Computed values

strontium calcium indium arsenide Sr2CaIn2As4 (C2/m) / PET-OMat-S (machine-learned potential) (remark: doubtful: the cell and its end members may not have kept one structure) / energy of mixing from Sr3In2As4 and Ca3In2As4 in the C2/m structure: -4.633 meV/atom